Computed values

Ba2EuNbO6 (C2/c) by r²SCAN -> unit cell volume 618.4 Å³, number of atoms in the cell 40
LiSe2Zr (P-3m1) by optB88-vdW -> unit-cell volume 80.79 Å³, number of formula units Z 1, volume per atom 20.20 Å³